Calculated properties

| Formula | Space group | Case | Functional | Result |
|---|---|---|---|---|
| SrCrO3 (strontium chromite) | No. 127 | - | DFT-HSE06 | computed VBM–CBM gap 2.1 eV |
| Fe2Pd2Ni5 | No. 12 | - | PBEsol+DMFT | computed VBM–CBM gap 0.0 eV |
| Ba5Sb4 | No. 64 | O replacing Sb, Wyckoff 8d, x = 0.2, y = 0, z = 0, optimal growth conditions for forming this defect | r²SCAN+rVV10 with HSE06 band edges | formation energy at the VBM for charge state +1 1.48 eV; formation energy at the VBM for charge state 0 1.82 eV; formation energy at the VBM for charge state -1 2.26 eV |
| Hf4Co4Ge7 | I4/mmm | - | DFT-r2SCAN | net spin moment 0.0 μ_B/atom |